- Al$_2$SiSe in I-42d, no. 122: r2SCAN cell volume V (Z = 4) 374.9 Å³
- Ca$_2$Mn$_2$P$_2$N in C2/m, no. 12: r2SCAN cell volume V 217.4 Å³, number of atoms in the cell 14
- ZrTi$_2$S in Cmcm, no. 63: r2SCAN cell volume V 261.9 Å³, number of atoms in the cell 16, volume per atom 16.37 Å³
- TaMo$_4$Sn$_4$ in I4/m, no. 87: r2SCAN cell volume V 345.1 Å³, number of atoms in the cell 18, volume per atom 19.17 Å³
- NaMnSb in P4/nmm, no. 129: MACE-MPA-0 (machine-learned potential) (remark: not the ground state) cell volume V (Z = 2) 158.9 Å³
- LaWON$_2$ in P2$_1$/c, no. 14: r2SCAN cell volume V (40 atoms) 509.2 Å³
- IrSbTe in P2$_1$3, no. 198: MACE-MPA-0+D3(BJ) (machine-learned potential) cell volume V (12 atoms) 263.1 Å³, volume per atom 21.93 Å³
- NiIn$_2$O$_4$ in Fd-3m, no. 227: PET-OMat-S (machine-learned potential) cell volume V 741.4 Å³, number of formula units Z 8
- PbSb2O6-type CaSb$_2$O$_6$ in P-31m, no. 162: PBEsol cell volume V 120.0 Å³, number of formula units Z 1, volume per atom 13.34 Å³
- PbGe$_5$ in P-4m2, no. 115: r2SCAN+rVV10 cell volume V 304.2 Å³, number of atoms in the cell 12
- Re$_4$OsC in R-3m, no. 166: r2SCAN cell volume V (hexagonal axes, 18 atoms) 235.4 Å³
- MgHfTe$_2$ in P6$_3$/mmc, no. 194: r2SCAN cell volume V 198.7 Å³, number of formula units Z 2
- SnGe2 in C2/m: PET-OMat-S (machine-learned potential) cell volume V (Z = 4) 334.6 Å³
- C$_6$H$_4$N$_2$O$_7$U in P2$_1$2$_1$2$_1$, no. 19: r2SCAN+rVV10 cell volume V (80 atoms) 895.2 Å³
- AuGa$_2$ in Fm-3m, no. 225: SevenNet-0 (machine-learned potential) cell volume V (Z = 4) 239.6 Å³
- AgCuCl2 in P3m1: SevenNet-0 (machine-learned potential) cell volume V 92.06 Å³, number of atoms in the cell 4